First-principles data

When CaAg<sub>2</sub>Te<sub>2</sub> in P-3m1, trigonal is calculated with r²SCAN with spin–orbit coupling, the intrinsic carrier concentration at 900 K is 7.3e+15 per cm³.
We ran r²SCAN+rVV10 with HSE06 band edges on a P6<sub>3</sub>mc cadmium sulfide (11-20)/R-3m RbLuO<sub>2</sub>(10-14) junction and found that its valence-band offset (film minus the substrate) is -0.544 eV and its conduction-band offset (film minus the substrate) is -3.52 eV.
When ordered Mg<sub>0.5</sub>Hg<sub>0.5</sub>Te in R3m, rhombohedral is calculated with r²SCAN+rVV10, the in-plane (ab) hole effective mass is 0.40 mₑ and the effective mass of holes in the c direction is 2.3 mₑ.
We ran HSE on MnTi(BO<sub>3</sub>)<sub>2</sub> in R-3, rhombohedral and found that its max abs(m) in Mn atomic spheres is 4.33 Bohr magnetons.
When Ti<sub>4</sub>CuAlC<sub>2</sub> in P-6m2, hexagonal is calculated with r²SCAN, the reflection dip wavelength λ<sub>dip</sub> is 610 nm and the reflectance at the local minimum of the reflection spectrum is 42 %.
When ZrZnGaAl in Pmmm, orthorhombic is calculated with r²SCAN, the g(E<sub>F</sub>) is 0.22 per eV per atom.
When C<sub>6</sub>H<sub>8</sub>MnO<sub>4</sub>S<sub>2</sub> in P2<sub>1</sub>2<sub>1</sub>2, orthorhombic is calculated with r²SCAN+rVV10, the per-axis rms displacement of Mn atoms from equilibrium at 0 K is 0.049 Å, the per-axis rms displacement of H atoms from equilibrium at 0 K is 0.138 Å, the per-axis rms displacement of C atoms from equilibrium at 0 K is 0.065 Å, the per-axis rms displacement of O atoms from equilibrium at 0 K is 0.071 Å and the per-axis rms displacement of S atoms from equilibrium at 0 K is 0.058 Å.
When CrCl3·6H2O in R-3c is calculated with HSE, the theoretical VBM–CBM gap is 5.04 eV.
We ran rVV10 on L12 ScPt<sub>3</sub> in Pm-3m, cubic and found that its magnetic moment per atom is 0.00 μB per atom.
We ran PET-OMAD-S (machine-learned potential) on AuInTe<sub>2</sub> in P1, triclinic (-1.6% biaxial strain in the (001) plane) and found that its E<sub>strain</sub> is 2.893 meV atom⁻¹ and its ⟨σ<sub>∥</sub>⟩ (tension positive) is -0.997 GPa.
We ran r²SCAN on TaGe in P2<sub>1</sub>3, cubic and found that its elastic stiffness constant C<sub>11</sub> is 343 GPa, its elastic stiffness constant C<sub>12</sub> is 110 GPa and its elastic stiffness constant C<sub>44</sub> is 88.2 GPa.
We ran r²SCAN+rVV10 on the palladium(110)/1L-PtSe<sub>2</sub> contact and found that its work of separation without relaxation is 1.743 J m-2, its interlayer distance is 2.035 Å and its work function Φ of the contact is 4.846 eV.
We ran r²SCAN+rVV10 on Sr<sub>2</sub>Ca<sub>2</sub>Bi<sub>2</sub>Se in I4/mmm, tetragonal and found that its energy above the hull (EAH) is 77 meV atom⁻¹, its energy of cohesion is 3.68 eV atom⁻¹, its mass per unit volume is 5.05 g/cm3 and its formation energy E<sub>f</sub> calculated with spin–orbit coupling (SOC) is -1.362 eV atom⁻¹.
We ran GGA-PBEsol on TaMoCo<sub>5</sub>Pt in P4/mmm, tetragonal (on the lattice of TaMoCo5Ni) and found that its magnetic moment per atom is 0.12 μB per atom.
When the (301) surface of Cu8Si in I4/mmm is calculated with r²SCAN, the workfunction is 4.90 eV.
We ran r²SCAN on NbPt<sub>9</sub>Al<sub>2</sub> in P4/mmm, tetragonal and found that its theoretical VBM–CBM gap is 0.00 eV.